First-principles data

formula, space group, case, theory, electronic heat capacity coefficient γ [mJ/(mol K²)], experimental value
manganese gallium silicide Mn2Ga2Si, P-3m1, -3% biaxial strain in the (0001) plane, PBEsol+DMFT, 49.970, -
nickel zinc antimonide Ni9ZnSb2, P4/mmm, -, PBEsol+DMFT, 37.55, -
Ir3PtNi2, P3m1, -, PBEsol+DMFT, 41.106, -
niobium sulfide NbS2, R-3m, -1.2% biaxial strain in the (0001) plane, PBEsol+DMFT, 4.668, "unstrained NbS2 (2H, P63/mmc): Sommerfeld coefficient = 18 mJ/(mol K²) (approximate value)"